Simulation summary

Compound; Space group; Theory; Energy separation to the next valence band of the same spin [eV]
Cl8Li2OsSr; P-1, #2; r2SCAN+rVV10; 0.43
AgPbS4U; Imma, #74; r2SCAN+rVV10; 0.00
AgCu2F8Tl; I422, #97; DFT-r2SCAN; 0.00
NiO8Tc2; C2/m, #12; r2SCAN+U+rVV10; 0.01
CaMnO2; P4/mmm, #123; r2SCAN+U; 0.00
Ba3Hf2MnO9; P-3m1, #164; r2SCAN+U; 0.00
InMnScSe3; Cmcm, #63; r2SCAN+rVV10; 0.23
Tb6IrI10; P-1; r2SCAN+rVV10; 0.01